## LaTiSn3 in P63/mmc
DFT (r2SCAN) results
ω$_{p}$: 2.38 eV
Fermi velocity v$_{F}$ (rms): 4.36 ×10⁵ m/s
product of resistivity and mean free path: 41.8 ×10⁻¹⁶ Ω m²

## tetragonal Sc$_{5}$Ru$_{4}$Cd in P4/mmm, No. 123
DFT (r2SCAN) results
ω$_{p}$: 5.39 eV
Fermi velocity v$_{F}$ (rms): 5.85 ×10⁵ m/s
product of resistivity and mean free path: 10.5 ×10⁻¹⁶ Ω m²
smallest principal plasma frequency: 4.99 eV
ω$_{p}$,max: 5.58 eV
product of resistivity and electron mean free path along the most favourable axis: 9.86 ×10⁻¹⁶ Ω m²

## SrNiGa4 in Cmcm
DFT (r2SCAN) results
ω$_{p}$: 5.09 eV
Fermi velocity v$_{F}$ (rms): 7.38 ×10⁵ m/s
product of resistivity and mean free path: 15.1 ×10⁻¹⁶ Ω m²
smallest principal plasma frequency: 3.83 eV
ω$_{p}$,max: 6.28 eV
product of resistivity and electron mean free path along the most favourable axis: 10.1 ×10⁻¹⁶ Ω m²

## orthorhombic Hf$_{2}$CuC in Cmcm, No. 63
DFT (r2SCAN) results
ω$_{p}$: 3.38 eV
Fermi velocity v$_{F}$ (rms): 3.72 ×10⁵ m/s
product of resistivity and mean free path: 17.9 ×10⁻¹⁶ Ω m²
smallest principal plasma frequency: 2.98 eV
ω$_{p}$,max: 4.02 eV
product of resistivity and electron mean free path along the most favourable axis: 13.9 ×10⁻¹⁶ Ω m²

## rhombohedral Sc$_{4}$Cu$_{2}$AgAl in R$\bar{3}$m, No. 166
DFT (r2SCAN) results
ω$_{p}$: 3.95 eV
Fermi velocity v$_{F}$ (rms): 4.05 ×10⁵ m/s
product of resistivity and mean free path: 13.3 ×10⁻¹⁶ Ω m²
smallest principal plasma frequency: 3.38 eV
ω$_{p}$,max: 4.20 eV
product of resistivity and electron mean free path along the most favourable axis: 11.8 ×10⁻¹⁶ Ω m²

## Hf2Zr3TiN6 in C2/m
DFT (r2SCAN) results
ω$_{p}$: 6.93 eV
Fermi velocity v$_{F}$ (rms): 7.85 ×10⁵ m/s
product of resistivity and mean free path: 8.40 ×10⁻¹⁶ Ω m²
smallest principal plasma frequency: 6.84 eV
ω$_{p}$,max: 7.09 eV
product of resistivity and electron mean free path along the most favourable axis: 7.94 ×10⁻¹⁶ Ω m²

## La2IrSi3 in P6/mmm
DFT (r2SCAN) results
ω$_{p}$: 2.69 eV
Fermi velocity v$_{F}$ (rms): 4.32 ×10⁵ m/s
product of resistivity and mean free path: 31.5 ×10⁻¹⁶ Ω m²
smallest principal plasma frequency: 2.66 eV
ω$_{p}$,max: 2.74 eV
product of resistivity and electron mean free path along the most favourable axis: 27.2 ×10⁻¹⁶ Ω m²

## ScRu2Ga in Fm-3m
DFT (r2SCAN) results
ω$_{p}$: 5.48 eV
Fermi velocity v$_{F}$ (rms): 3.85 ×10⁵ m/s
product of resistivity and mean free path: 6.70 ×10⁻¹⁶ Ω m²